We ran r²SCAN on HoB2 [P6/mmm] and found that its 11 component of the elastic stiffness tensor in Voigt notation is 387 GPa, its 12 component of the elastic stiffness tensor in Voigt notation is 50.3 GPa, its 13 component of the elastic stiffness tensor in Voigt notation is 81.9 GPa, its 33 component of the elastic stiffness tensor in Voigt notation is 368 GPa and its 44 component of the elastic stiffness tensor in Voigt notation is 174 GPa. We ran r²SCAN on AlCoIrV [F-43m] and found that its 11 component of the elastic stiffness tensor in Voigt notation is 307 GPa, its 12 component of the elastic stiffness tensor in Voigt notation is 187 GPa and its 44 component of the elastic stiffness tensor in Voigt notation is 151 GPa. When Ag2In2LaMg [P-3m1] is calculated with r²SCAN, the 11 component of the elastic stiffness tensor in Voigt notation is 111 GPa, the 12 component of the elastic stiffness tensor in Voigt notation is 52.4 GPa, the 13 component of the elastic stiffness tensor in Voigt notation is 47.9 GPa, the 33 component of the elastic stiffness tensor in Voigt notation is 71.0 GPa, the 44 component of the elastic stiffness tensor in Voigt notation is 25.0 GPa and the 14 component of the elastic stiffness tensor in Voigt notation is 9.0 GPa. We ran r²SCAN on Ba2ErRuO6 [Fm-3m] and found that its 11 component of the elastic stiffness tensor in Voigt notation is 312 GPa, its 12 component of the elastic stiffness tensor in Voigt notation is 75.4 GPa and its 44 component of the elastic stiffness tensor in Voigt notation is 74.3 GPa.